First-principles data

With r2SCAN meta-GGA, we obtain for Y3Mg3RhPdCu in P-6, no. 174 a bulk elastic modulus of 74 GPa.